Computed values

- Ni3ZnB4O10 (P1, #1): r2SCAN+U single-crystal elastic constant C11 196 GPa, single-crystal elastic constant C12 86.7 GPa, single-crystal elastic constant C13 109 GPa, single-crystal elastic constant C22 300 GPa, single-crystal elastic constant C23 125 GPa, single-crystal elastic constant C33 284 GPa
- Y3ScS6 (P21/m), electrons: HSE06 with spin–orbit coupling thermopower S with 1e+18 carriers/cm³ at 900 K -605 μV K⁻¹, thermopower S with 1e+19 carriers/cm³ at 900 K -407 μV K⁻¹, thermopower S with 1e+20 carriers/cm³ at 900 K -212 μV K⁻¹, thermopower S with 1e+21 carriers/cm³ at 900 K -54 μV K⁻¹
- C12H12N2O5S (P-1, #2): r2SCAN meta-GGA electronic band gap at the r2SCAN level without SOC 1.86 eV
- WZnCa2O6 (C2/m, #12): HSE06 hybrid DFT theoretical E_gap 4.5 eV